At the PBE level, intermetallic AcCdTl (P-62m, no. 189) shows a mass density of 9.61 g/cm³, a crystal binding energy relative to isolated atoms of 2.49 eV/atom and a DOS(E<sub>F</sub>) of 0.29 per eV per atom.

According to r2SCAN, Ni2Sn3As3 (R-3) has a mass density of 6.99 g/cm³, a crystal binding energy relative to isolated atoms of 3.61 eV/atom and a DOS(E<sub>F</sub>) of 0.32 per eV per atom.

According to PBE, Mg<sub>2</sub>RbAgF<sub>6</sub> (magnesium rubidium silver fluoride) (P4/mmm, no. 123) (2 + 2 superlattice) has a mass density of 4.446 g/cm³, an average nearest-neighbor distance of 2.179 Å, an a-axis length of 4.051 Å, a lattice constant c of 16.20 Å, an average nearest-neighbor distance around Ag (CN = 12) of 2.832 Å and an average nearest-neighbor distance around Rb (CN = 12) of 2.897 Å.

Experimentally, LaTl (Pm-3m) has a = 3.92 Å (B2). According to PBEsol, B2 LaTl has a mass density of 9.472 g/cm³, an average nearest-neighbor distance of 3.394 Å, an a-axis length of 3.919 Å and an average distance from the La site to its 8 nearest neighbors of 3.394 Å.

At the r2SCAN level, B1 Be2 Si1 Zr2 (Pmmm, no. 47) (no spin) shows a mass density of 5.03 g/cm³, a crystal binding energy relative to isolated atoms of 5.67 eV/atom and a DOS(E<sub>F</sub>) of 0.253 per eV per atom.

According to r2SCAN, CaRhP (calcium rhodium phosphide) (Pnma, no. 62) has a mass density of 5.49 g/cm³, a formation energy ΔE<sub>cp</sub> relative to the most competing phases of 103 meV/atom, a crystal binding energy relative to isolated atoms of 4.69 eV/atom and a DOS(E<sub>F</sub>) of 0.46 per eV per atom.

At the r2SCAN level, AgLa<sub>2</sub>CuSe<sub>4</sub> (silver lanthanum copper selenide) (P2<sub>1</sub>, no. 4) shows a mass density of 6.42 g/cm³, a formation energy ΔE<sub>cp</sub> relative to the most competing phases of -3 meV/atom and a crystal binding energy relative to isolated atoms of 4.63 eV/atom.

Experimentally, Nb2O5 (phase not stated) has a density of 4.47 g/cm³ (theoretical (fully dense)) and a cohesive energy of 6.85 eV per atom (atomization enthalpy at 298 K, from measured heats, thermochemical cycle). According to r2SCAN, R-niobium pentoxide has a mass density of 4.50 g/cm³, a formation energy ΔE<sub>cp</sub> relative to the most competing phases of 8 meV/atom and a crystal binding energy relative to isolated atoms of 6.75 eV/atom.

At the r2SCAN level, Al3 C1 N3 Si1 (P3m1, no. 156) shows a mass density of 3.26 g/cm³ and a crystal binding energy relative to isolated atoms of 5.96 eV/atom.

At the r2SCAN level, intermetallic MgPd<sub>2</sub>Al (Fm-3m, no. 225) shows a mass density of 7.35 g/cm³, a formation energy ΔE<sub>cp</sub> relative to the most competing phases of -5 meV/atom and a DOS(E<sub>F</sub>) of 0.35 per eV per atom.

At the PBE level, intermetallic Hf<sub>2</sub>Ir<sub>2</sub>Bi (P4/mbm, no. 127) shows a mass density of 15.86 g/cm³, a formation energy ΔE<sub>cp</sub> relative to the most competing phases of 125 meV/atom, a crystal binding energy relative to isolated atoms of 6.64 eV/atom and a DOS(E<sub>F</sub>) of 0.44 per eV per atom.

As measured, RbCoO2 (orthorhombic, Pbca) has a density of 4.46 g/cm³ (powder, directly measured, not X-ray density). According to r²SCAN+U, RbCoO<sub>2</sub> (rubidium cobalt oxide) (I-42d, no. 122) has a mass density of 4.56 g/cm³.

At the r2SCAN level, Ti<sub>2</sub>Ta<sub>3</sub>Al<sub>2</sub>C<sub>3</sub> (titanium tantalum aluminum carbide) (R-3m, no. 166) shows a mass density of 8.96 g/cm³, a crystal binding energy relative to isolated atoms of 7.04 eV/atom and a DOS(E<sub>F</sub>) of 0.19 per eV per atom.

When Cu2P (phase not stated) is measured, the density is 6.4 g/cm³. At the r2SCAN level, Cu<sub>2</sub>P (copper phosphide) (Fm-3m, no. 225) shows a mass density of 6.50 g/cm³, a formation energy ΔE<sub>cp</sub> relative to the most competing phases of -24 meV/atom, a crystal binding energy relative to isolated atoms of 3.85 eV/atom and a DOS(E<sub>F</sub>) of 0.38 per eV per atom.

Measurements on WOCl4 (I4) find a density of 3.95 g/cm³ (tetragonal). At the r2SCAN level, WOCl4 (I4) shows a mass density of 3.75 g/cm³, a formation energy ΔE<sub>cp</sub> relative to the most competing phases of -32 meV/atom and a crystal binding energy relative to isolated atoms of 4.06 eV/atom.

According to r2SCAN, Na<sub>4</sub>HgAs<sub>2</sub> (sodium mercury arsenide) (R-3m, no. 166) has a mass density of 3.73 g/cm³, a formation energy ΔE<sub>cp</sub> relative to the most competing phases of -42 meV/atom and a crystal binding energy relative to isolated atoms of 2.02 eV/atom.

At the PBE level, AlZrF<sub>7</sub> (aluminum zirconium fluoride) (Imma, no. 74) shows a mass density of 2.89 g/cm³, a formation energy ΔE<sub>cp</sub> relative to the most competing phases of 54 meV/atom and a crystal binding energy relative to isolated atoms of 5.54 eV/atom.

According to r2SCAN, intermetallic WOsBe (Ima2, no. 46) has a mass density of 17.26 g/cm³, a formation energy ΔE<sub>cp</sub> relative to the most competing phases of -57 meV/atom, a crystal binding energy relative to isolated atoms of 6.87 eV/atom and a DOS(E<sub>F</sub>) of 0.58 per eV per atom.

According to r2SCAN, brownmillerite-type Sr<sub>2</sub>MnGaO<sub>5</sub> has a mass density of 5.27 g/cm³, a formation energy ΔE<sub>cp</sub> relative to the most competing phases of -7 meV/atom and a crystal binding energy relative to isolated atoms of 5.27 eV/atom.

At the r2SCAN level, Ca<sub>2</sub>BeSi<sub>3</sub> (calcium beryllium silicide) (P6/mmm, no. 191) shows a mass density of 2.45 g/cm³, a crystal binding energy relative to isolated atoms of 4.13 eV/atom and a DOS(E<sub>F</sub>) of 0.29 per eV per atom.

At the PBE level, intermetallic ZrTcZn (Cmcm, no. 63) shows a mass density of 8.13 g/cm³, a formation energy ΔE<sub>cp</sub> relative to the most competing phases of 176 meV/atom, a crystal binding energy relative to isolated atoms of 4.88 eV/atom and a DOS(E<sub>F</sub>) of 0.93 per eV per atom.

At the r2SCAN level, Rb<sub>3</sub>NaGe<sub>4</sub> (rubidium sodium germanide) (Cmcm, no. 63) shows a mass density of 3.56 g/cm³, a formation energy ΔE<sub>cp</sub> relative to the most competing phases of 13 meV/atom and a crystal binding energy relative to isolated atoms of 2.62 eV/atom.

Experiment gives ZnTe (F-43m) a cohesive energy of 2.25 eV per atom (298 K). Experiment gives ZnTe (zincblende, F-43m) a density of 5.64 g/cm³. At the r²SCAN+rVV10 level, zinc telluride (ZnTe) (P6<sub>4</sub>22, no. 181) shows a mass density of 6.29 g/cm³, a formation energy ΔE<sub>cp</sub> relative to the most competing phases of 141 meV/atom and a crystal binding energy relative to isolated atoms of 2.49 eV/atom.

According to r2SCAN, P1 Se1 U1 (P4/nmm, no. 129) has a mass density of 8.85 g/cm³, a formation energy ΔE<sub>cp</sub> relative to the most competing phases of -39 meV/atom, a crystal binding energy relative to isolated atoms of 5.10 eV/atom and a DOS(E<sub>F</sub>) of 0.63 per eV per atom.

According to r²SCAN+U+rVV10, CoO2 (I-42d) has a mass density of 2.94 g/cm³.

According to r²SCAN+rVV10, Bi1 I1 O4 (C2/m, no. 12) has a mass density of 7.46 g/cm³, a formation energy ΔE<sub>cp</sub> relative to the most competing phases of 82 meV/atom and a crystal binding energy relative to isolated atoms of 3.35 eV/atom.

At the r2SCAN level, Na4Al3Si3O12(O2) (C2) shows a mass density of 2.34 g/cm³, a formation energy ΔE<sub>cp</sub> relative to the most competing phases of 25 meV/atom and a crystal binding energy relative to isolated atoms of 5.57 eV/atom.

According to PBEsol, CaPdSi<sub>3</sub> (calcium palladium silicide) (I4mm, no. 107) has a mass density of 4.42 g/cm³ and a DOS(E<sub>F</sub>) of 0.31 per eV per atom.

At the r²SCAN+U level, Cu<sub>2</sub>NiMnO<sub>6</sub> (copper nickel manganese oxide) (R3, no. 146) shows a mass density of 5.94 g/cm³.

At the r2SCAN level, Ba5 F4 Te3 (P4/mmm, no. 123) shows a mass density of 5.49 g/cm³, a formation energy ΔE<sub>cp</sub> relative to the most competing phases of 30 meV/atom and a crystal binding energy relative to isolated atoms of 4.84 eV/atom.

According to r2SCAN, Rb<sub>3</sub>ZnH<sub>5</sub> (rubidium zinc hydride) (I4/mcm, no. 140) has a mass density of 3.05 g/cm³, a formation energy ΔE<sub>cp</sub> relative to the most competing phases of 0 meV/atom and a crystal binding energy relative to isolated atoms of 2.02 eV/atom.

At the r²SCAN+U level, Br1 F2 Mo1 (I4<sub>1</sub>/amd, no. 141) shows a mass density of 3.67 g/cm³ and a formation energy ΔE<sub>cp</sub> relative to the most competing phases of 30 meV/atom.